Calculated properties

GaPSSe3 (P1); GGA-PBEsol; ε<sub>s</sub> 10.7